Simulation summary

Calculations on Bi4SeS3Te2 (space group Pm) with HSE06+D3(BJ) yield a cell volume V (10 atoms) of 276.5 Å³ and a volume per atom of 27.65 Å³.
With HSE06, we obtain for 1:2 ordered perovskite Ba3MgTa2O9 a cell volume V of 204.7 Å³ and a number of formula units Z of 1.
With PET-MAD-S 1.6 (machine-learned potential), we obtain for BeHgS2 (space group P-4m2) a cell volume V of 78.02 Å³ and a number of formula units Z of 1.
Calculations on pyrochroite Mn(OH)2 with r2SCAN+U+rVV10 yield a cell volume V (Z = 1) of 43.75 Å³.
With r2SCAN+rVV10, we obtain for BiV3O9 (space group No. 12) a cell volume V of 653.1 Å³ and a number of atoms in the cell of 52.
With r2SCAN+D4, we obtain for tellurantimony (Sb2Te3) a cell volume V (hexagonal axes, Z = 3) of 496.6 Å³.
With r2SCAN, we obtain for CaCdOTe (space group No. 186) a cell volume V (Z = 2) of 190.2 Å³.
Calculations on Cu3VS3 (space group No. 1) with r2SCAN+rVV10 yield a cell volume V (28 atoms) of 441.8 Å³.
With r2SCAN, we obtain for Fe3Al4Si (space group No. 123) a cell volume V (Z = 1) of 94.96 Å³.
Calculations on rock-salt NaCl (space group Fm-3m) with PBE yield a cell volume V (8 atoms) of 185.4 Å³.
Calculations on Cs4BaPu3O12 (space group No. 148) with r2SCAN+U yield a cell volume V (hexagonal axes) of 1098 Å³ and a number of atoms in the cell of 60.
Calculations on Sn5S3Se2 (space group R-3m) with PET-MAD-S 1.6 (machine-learned potential) yield a cell volume V (hexagonal axes) of 773.4 Å³ and a number of atoms in the cell of 30.
Calculations on Pd2Au8Al (space group No. 12) with r2SCAN yield a cell volume V (22 atoms) of 367.4 Å³.
Calculations on LaCdPO (space group R-3m) with r2SCAN yield a cell volume V (hexagonal axes) of 490.0 Å³ and a number of atoms in the cell of 24.
Calculations on ZnTe with Stillinger-Weber (force field) yield a cell volume V of 227.1 Å³ and a number of atoms in the cell of 8.
With PET-OMat-S (machine-learned potential), we obtain for Ta4Mn (space group No. 87) a cell volume V (Z = 2) of 168.1 Å³.
Calculations on NiPt (space group No. 221) with SevenNet-l3i5 (machine-learned potential) yield a cell volume V of 26.72 Å³ and a number of atoms in the cell of 2.
Calculations on cubic perovskite CsSnBr3 with PBEsol yield a cell volume V of 193.4 Å³, a number of formula units Z of 1 and a volume per atom of 38.67 Å³.
Calculations on Li2Ba2PAs (space group No. 25) with PET-MAD-S 1.6 (machine-learned potential) yield a cell volume V of 157.8 Å³ and a number of formula units Z of 1.
With HSE06, we obtain for Sc4Ag2AuAl (space group R-3m) a cell volume V (hexagonal axes, 24 atoms) of 477.4 Å³.
Calculations on Ba2PbSrO4 (space group No. 65) with MACE-MPA-0 (machine-learned potential) yield a cell volume V (Z = 2) of 320.4 Å³.
With PBEsol, we obtain for MgCdZn6O8 (space group No. 8) a cell volume V of 392.6 Å³ and a number of formula units Z of 2.
Calculations on Nd6Mg20In3 (space group R-3m) with r2SCAN yield a cell volume V (hexagonal axes, 87 atoms) of 2198 Å³.
With r2SCAN, we obtain for Ti5Pt (space group No. 65) a cell volume V (Z = 2) of 197.1 Å³.
With PET-OMat-S (machine-learned potential), we obtain for CuCdS2 (space group No. 115) a cell volume V of 86.26 Å³ and a number of atoms in the cell of 4.
Calculations on Zr5CN4 (space group R-3m) with PET-OMAD-S (machine-learned potential) yield a cell volume V (hexagonal axes) of 359.2 Å³ and a number of formula units Z of 3.
Calculations on KEuGeS4 (space group No. 4) with rVV10 yield a cell volume V of 363.7 Å³, a number of atoms in the cell of 14 and a volume per atom of 25.98 Å³.
Calculations on chalcopyrite CuGaTe2 with PBEsol yield a cell volume V (Z = 4) of 429.1 Å³ and a volume per atom of 26.82 Å³.
With MACE-MPA-0 (machine-learned potential), we obtain for Ta2CrGe3C6 (space group P3m1) a cell volume V of 151.6 Å³ and a number of formula units Z of 1.
With HSE06, we obtain for Ba2Ca2PBiS (space group No. 107) a cell volume V of 472.0 Å³ and a number of formula units Z of 2.
Calculations on Cu5Pd (space group No. 155) with PBEsol yield a cell volume V (hexagonal axes, 18 atoms) of 215.4 Å³.
With PBEsol+D3(BJ), we obtain for ZnSe a cell volume V (Z = 4) of 173.1 Å³.